Computed values

When a Cl dopant on a Se site (Cl_Se) (site 1 of 2) in Y4ZnSe3 [I4/mmm] (substitution level 1/12) is calculated with DFT-HSE06, the substitution energy is 0.92 eV. When Se substituting for P (site 2 of 5) in In4Ga2P5As [Cm] (1 in 15) is calculated with DFT-r2SCAN (remark: doubtful), the substitution energy is 0.48 eV. When a Ru dopant on a Co site (Ru_Co) (site 2 of 2) in CaCo2P2 [P3221] (substitution level 1/12) is calculated with DFT-PBEsol, the substitution energy is 0.42 eV. We ran PET-MAD-S 1.6 (machine-learned potential) on an As dopant on a Si site (As_Si) (site 6 of 6) in PdSi3P2 [P1] (substitution level 1/18) and found that its substitution energy is 0.92 eV. When a P dopant on a Ge site (P_Ge) in chalcopyrite magnesium germanium arsenide (substitution level 1/8) is calculated with DFT-HSE06 (remark: doubtful: it includes the strain energy of another functional's geometry), the substitution energy is 1.58 eV. We ran MACE-MPA-0 (machine-learned potential) on a Pd dopant on a Pt site (Pd_Pt) in RuPtAl2 [P4/mmm] (substitution level 1/8) and found that its substitution energy is 0.29 eV. When a Pb dopant on an In site (Pb_In) (site 3 of 3) in ordered In0.75Ga0.25Se [Cm] (substitution level 1/12) is calculated with r2SCAN+rVV10 (remark: doubtful: it includes the strain energy of another functional's geometry), the substitution energy is 1.44 eV. We ran r2SCAN+D3(BJ) on a Ca dopant on a Zn site (Ca_Zn) in 2H-zinc sulfide (substitution level 1/18) and found that its substitution energy is -1.77 eV. When a Pd dopant on an Ag site (Pd_Ag) (14-fold site) in SrAg6Sn2 [P4/mmm] (substitution level 1/24) is calculated with GAM (remark: doubtful: it includes the strain energy of another functional's geometry), the substitution energy is -0.48 eV. We ran DFT-PBEsol on Pt substituting for Ni in CaNi4Sn2 [I4/mcm] (1 in 16) and found that its substitution energy is -0.47 eV. We ran DFT-HSE06 on a Zn dopant on a Sc site (Zn_Sc) in wolframite-type scandium niobate [P2/c] (substitution level 1/8) (remark: doubtful: it includes the strain energy of another functional's geometry) and found that its substitution energy is 8.88 eV. We ran HSE06+D3(BJ) on a Sb dopant on a W site (Sb_W) in ordered W0.25Mo0.75Se2 [P-6m2] (substitution level 1/4) (remark: doubtful: it includes the strain energy of another functional's geometry) and found that its substitution energy is 5.41 eV. We ran r2SCAN+SOC on Ir substituting for Rh in SrRhPF [P4/nmm] (1 in 8) (remark: doubtful) and found that its substitution energy is 0.34 eV. We ran DFT-r2SCAN on a Ge dopant on a Si site (Ge_Si) in tricalcium silicate [P63mc] (substitution level 1/4) and found that its substitution energy is 3.76 eV.